Simulation summary

Ru2NbV3 (P4/mmm, no. 123)
functional: DFT (LDA)
unit-cell volume: 81.36 Å³
number of atoms in the cell: 6

Al2Nb5W (P-4m2, no. 115)
functional: HSEsol
unit-cell volume: 132.5 Å³
number of formula units Z: 1
volume per atom: 16.57 Å³

CrMg2AsSe (P4/nmm, no. 129)
functional: r2SCAN+rVV10
unit-cell volume: 186.6 Å³
number of formula units Z: 2

K2LiAlH6 (Fm-3m)
functional: r2SCAN+rVV10
unit-cell volume: 463.2 Å³
number of atoms in the cell: 40

Pt2Nb3 (P63/mmc, no. 194)
functional: hybrid DFT (HSE06)
unit-cell volume (10 atoms): 190.7 Å³

La4PTe3 (Pm-3m)
functional: optB88-vdW
unit-cell volume: 263.4 Å³
number of atoms in the cell: 8

HP2O3 (P1, no. 1)
functional: DFT (r2SCAN)
unit-cell volume: 419.0 Å³
number of atoms in the cell: 24

Co2RhMo (P3m1, no. 156)
functional: DFT (PBEsol)
unit-cell volume: 50.11 Å³
number of atoms in the cell: 4
volume per atom: 12.53 Å³

face-centered cubic elemental barium
functional: DFT (PBEsol)
unit-cell volume: 233.5 Å³
number of atoms in the cell: 4

L12 Pt3Ga (Pm-3m)
functional: PET-OMAD-S (machine-learned potential)
unit-cell volume (4 atoms): 58.76 Å³

Sr3Al2N4 (Pnna)
functional: hybrid DFT (HSE06)
unit-cell volume: 561.2 Å³
number of formula units Z: 4

InAg3 (P-6m2, no. 187)
functional: DFT (r2SCAN)
unit-cell volume (Z = 1): 75.45 Å³

ScInN2 (Pmma)
functional: DFT (PBEsol)
unit-cell volume: 110.8 Å³
number of formula units Z: 2

Cd3Mg (Pm-3m, no. 221)
functional: vdW-DF-cx
unit-cell volume (4 atoms): 81.28 Å³

polar lithium osmate
functional: DFT (r2SCAN)
unit-cell volume (hexagonal axes): 293.4 Å³
number of atoms in the cell: 30

ZnCa2N2 (I4/mmm, no. 139)
functional: DFT (PBEsol)
unit-cell volume: 156.9 Å³
number of formula units Z: 2

Cs6O3Te2 (Pm-3m, no. 221)
functional: r2SCAN+rVV10
unit-cell volume: 780.3 Å³
number of formula units Z: 2
volume per atom: 35.47 Å³

MgGeO2 (R-3m, no. 166)
functional: DFT (PBEsol)
unit-cell volume (hexagonal axes, 12 atoms): 135.1 Å³

HfSe2 (hafnium(IV) selenide) (P-3m1, no. 164)
functional: DFT (PBE)
unit-cell volume: 86.91 Å³
number of atoms in the cell: 3
volume per atom: 28.97 Å³

alpha-Mg3Bi2 (P-3m1)
functional: DFT (r2SCAN)
unit-cell volume (5 atoms): 139.6 Å³

Ag2Mg2Sr3P4 (P-3m1, no. 164)
functional: PET-MAD-S 1.6 (machine-learned potential)
unit-cell volume (11 atoms): 256.7 Å³

Ir3Co7 (C2/m, no. 12)
functional: DFT (r2SCAN)
unit-cell volume (20 atoms): 244.0 Å³

Pd5Hf3K (P4/nmm, no. 129)
functional: r2SCAN+rVV10
unit-cell volume: 362.7 Å³
number of formula units Z: 2
volume per atom: 20.15 Å³

SnMg2GeO6 (R3, no. 146)
functional: MACE-MPA-0 (machine-learned potential)
unit-cell volume (hexagonal axes): 320.6 Å³
number of atoms in the cell: 30

RhNiKS3 (P21/m, no. 11)
functional: DFT (r2SCAN)
unit-cell volume (12 atoms): 241.2 Å³

Li2CuFeRh4O9 (P-6m2)
functional: r2SCAN+U
unit-cell volume (Z = 1): 177.1 Å³

AlWS4 (Cmmm, no. 65)
functional: optB88-vdW
unit-cell volume: 230.5 Å³
number of atoms in the cell: 12

Al5Ru6Cr (Cmmm, no. 65)
functional: DFT (r2SCAN)
unit-cell volume (24 atoms): 315.4 Å³

Al5FeTi4 (P4/mmm, no. 123)
functional: DFT (r2SCAN)
unit-cell volume (10 atoms): 151.6 Å³
volume per atom: 15.16 Å³

IrRhCe2 (P21/m, no. 11)
functional: DFT (r2SCAN)
unit-cell volume: 173.6 Å³
number of atoms in the cell: 8
volume per atom: 21.70 Å³

In4Se3 (tetraindium triselenide) (Pnnm, no. 58)
functional: PBE0
unit-cell volume: 807.2 Å³
number of atoms in the cell: 28
volume per atom: 28.83 Å³

SiN2 (Pa-3)
functional: r2SCAN+rVV10
unit-cell volume (12 atoms): 87.24 Å³